First-principles data

monoclinic Rh<sub>4</sub>Ir<sub>3</sub>Zn in C2/m, #12; DFT (r2SCAN); bulk modulus 290 GPa
tetragonal Hf<sub>4</sub>ZrFe<sub>5</sub> in P4/mmm, #123; DFT (r2SCAN); bulk modulus 149 GPa
orthorhombic Na<sub>2</sub>Mg<sub>2</sub>RuH<sub>8</sub> in Pbam, #55; DFT (r2SCAN); bulk modulus 44 GPa
Sc2RhIr in Fm-3m; DFT (r2SCAN); bulk modulus 166 GPa
cubic TiPdCuIn in F-43m, #216; hybrid DFT (HSE06); bulk modulus 143 GPa
triclinic Ba<sub>2</sub>Te<sub>2</sub>S<sub>5</sub> in P-1, #2; r²SCAN+rVV10; bulk modulus 27 GPa
trigonal Hg<sub>3</sub>IrBr<sub>9</sub> in P-3, #147; r²SCAN+rVV10; bulk modulus 18 GPa
Ba2IrCuAl4 in Amm2; DFT (r2SCAN); bulk modulus 55 GPa
tetragonal Sr<sub>2</sub>Sc<sub>2</sub>Sn<sub>2</sub>O in I4/mmm, #139; DFT (r2SCAN); bulk modulus 56 GPa
tetragonal AlB<sub>4</sub>N<sub>5</sub> in I-4, #82; GFN1-xTB (tight binding); bulk modulus 298 GPa
trigonal BiMgRuO<sub>6</sub> in P-31c, #163; DFT (r2SCAN); bulk modulus 121 GPa
tetragonal MgCuAl in I4mm, #107; hybrid DFT (HSE06); bulk modulus 73 GPa
Sc5SiSe5 in Cm; DFT (r2SCAN); bulk modulus 68 GPa
rhombohedral Hf<sub>2</sub>Mn<sub>3</sub>Ir in R-3m, #166; DFT (r2SCAN); bulk modulus 139 GPa
hexagonal titanium monotelluride in P6<sub>3</sub>/mmc, #194; DFT (r2SCAN); bulk modulus 59 GPa
tetragonal Ce<sub>2</sub>CuRuSi<sub>2</sub> in P-4m2, #115; MACE-MPA-0 (machine-learned potential); bulk modulus 66 GPa